Calculated properties

At the DFT-r2SCAN level, KMn5Ge3 (Cmcm) shows a cell volume V (36 atoms) of 694.4 Å³.
At the MS1 level, BaVBiO6 (P312) shows a cell volume V (9 atoms) of 143.6 Å³ and a volume per atom of 15.96 Å³.
According to DFT-r2SCAN, Ba2ZnIn4Ge3 (P-4m2) has a cell volume V of 267.4 Å³ and a number of atoms in the cell of 10.
At the EAM (force field) level, CuPtPd4Au2 (I4/mmm) shows a cell volume V of 238.4 Å³ and a number of formula units Z of 2.
According to DFT-r2SCAN, Sc6As5Te (C2/m) has a cell volume V (Z = 2) of 510.7 Å³.
At the DFT-r2SCAN level, Ni4Re (I4/m) shows a cell volume V of 111.7 Å³ and a number of atoms in the cell of 10.
At the DFT-HSE06 level, CuBS2 (I-42d) shows a cell volume V of 226.6 Å³, a number of atoms in the cell of 16 and a volume per atom of 14.16 Å³.
At the r2SCAN+rVV10 level, BiIr2O7 (Pbcn) shows a cell volume V (Z = 4) of 484.4 Å³.